r2SCAN meta-GGA run on InZn₂Pd₅ (I4/mmm) finished: energy above the convex hull = 0.0 meV atom⁻¹, cohesion energy = 3.80 eV/atom, density of states at the Fermi level = 0.28 per eV per atom, bare Sommerfeld coefficient = 5.20 mJ/(mol K²), mass per unit volume = 10.81 g/cm³
r2SCAN meta-GGA run on Rh6In2N (Fm-3m) finished: energy above the convex hull = 10 meV atom⁻¹, cohesion energy = 4.91 eV/atom, density of states at the Fermi level = 0.72 per eV per atom, bare Sommerfeld coefficient = 15.30 mJ/(mol K²), mass per unit volume = 11.21 g/cm³
r2SCAN meta-GGA run on AlZn₂Ni (P6₃/mmc) finished: energy above the convex hull = 82 meV atom⁻¹, cohesion energy = 3.07 eV/atom, density of states at the Fermi level = 0.23 per eV per atom, bare Sommerfeld coefficient = 2.16 mJ/(mol K²), mass per unit volume = 6.61 g/cm³
r2SCAN meta-GGA run on Sc₄COS₂ (P2/m) finished: energy above the convex hull = 67 meV atom⁻¹, cohesion energy = 6.15 eV/atom, density of states at the Fermi level = 0.35 per eV per atom, bare Sommerfeld coefficient = 6.64 mJ/(mol K²), mass per unit volume = 3.85 g/cm³
r2SCAN meta-GGA run on Pt₉VSc₂ (P4/mmm) finished: energy above the convex hull = 0.0 meV atom⁻¹, cohesion energy = 6.24 eV/atom, density of states at the Fermi level = 0.65 per eV per atom, bare Sommerfeld coefficient = 18.4 mJ/(mol K²), mass per unit volume = 17.03 g/cm³, ΔEf with SOC = -0.898 eV/atom
r2SCAN meta-GGA run on Al₁₆Ru₇Zr₆ (Fm3̄m) finished: energy above the convex hull = 23 meV atom⁻¹, cohesion energy = 5.38 eV/atom, density of states at the Fermi level = 0.53 per eV per atom, bare Sommerfeld coefficient = 36.5 mJ/(mol K²), mass per unit volume = 6.03 g/cm³
r2SCAN+rVV10 run on Ta3NbMoS10 (R3m) finished: energy above the convex hull = 10 meV atom⁻¹, cohesion energy = 5.73 eV/atom, density of states at the Fermi level = 0.12 per eV per atom, bare Sommerfeld coefficient = 4.2 mJ/(mol K²), mass per unit volume = 6.04 g/cm³, ΔEf with SOC = -1.158 eV/atom
r2SCAN meta-GGA run on ZnIr₂La₃ (Pnma) finished: energy above the convex hull = 24 meV atom⁻¹, cohesion energy = 5.25 eV/atom, density of states at the Fermi level = 0.80 per eV per atom, bare Sommerfeld coefficient = 11.22 mJ/(mol K²), mass per unit volume = 9.43 g/cm³, ΔEf with SOC = -0.644 eV/atom
r2SCAN meta-GGA run on Zn₅Pd₆Cr (Cmmm) finished: energy above the convex hull = 11 meV atom⁻¹, cohesion energy = 3.46 eV/atom, density of states at the Fermi level = 0.25 per eV per atom, bare Sommerfeld coefficient = 7.2 mJ/(mol K²), mass per unit volume = 9.97 g/cm³
r2SCAN meta-GGA run on Ru₃Ho₂Ge₅ (Ibam) finished: energy above the convex hull = 0.0 meV atom⁻¹, density of states at the Fermi level = 0.14 per eV per atom, bare Sommerfeld coefficient = 3.4 mJ/(mol K²), mass per unit volume = 9.53 g/cm³
r2SCAN+rVV10 run on Ce₃LiK₄Se₈ (R3̄m) finished: energy above the convex hull = 27 meV atom⁻¹, cohesion energy = 4.27 eV/atom, density of states at the Fermi level = 0.92 per eV per atom, bare Sommerfeld coefficient = 34.7 mJ/(mol K²), mass per unit volume = 4.29 g/cm³
r2SCAN meta-GGA run on Ga₂Ba₂Ge₂As (C2/m) finished: energy above the convex hull = 109 meV atom⁻¹, cohesion energy = 3.55 eV/atom, density of states at the Fermi level = 0.34 per eV per atom, bare Sommerfeld coefficient = 5.60 mJ/(mol K²), mass per unit volume = 5.54 g/cm³